Calculated properties

1. Y3Rh2NiIn3 in P-62m, hexagonal: PET-OMat-S (machine-learned potential) shear modulus (Hill average) 28.04 GPa, Young's modulus (Hill average) 75.96 GPa, elastic constant C11 122.3 GPa, elastic constant C12 71.06 GPa, elastic constant C13 77.03 GPa, elastic constant C33 94.89 GPa
2. In6Si5 in R-3c, rhombohedral: PET-MAD-S 1.6 (machine-learned potential) shear modulus (Hill average) 27.75 GPa, Young's modulus (Hill average) 71.95 GPa, elastic constant C11 92.50 GPa, elastic constant C12 41.69 GPa, elastic constant C13 37.65 GPa, elastic constant C33 111.6 GPa
3. Sc3ZrCu2 in P4/mmm, tetragonal: PET-OMat-S (machine-learned potential) shear modulus (Hill average) 37.66 GPa, Young's modulus (Hill average) 97.33 GPa, elastic constant C11 118.3 GPa, elastic constant C12 54.41 GPa, elastic constant C13 62.83 GPa, elastic constant C33 105.8 GPa
4. BaPbSe2 in P63/mmc, hexagonal: MACE-MPA-0 (machine-learned potential) shear modulus (Hill average) 21.84 GPa, Young's modulus (Hill average) 55.55 GPa, elastic constant C11 65.45 GPa, elastic constant C12 27.97 GPa, elastic constant C13 27.61 GPa, elastic constant C33 67.79 GPa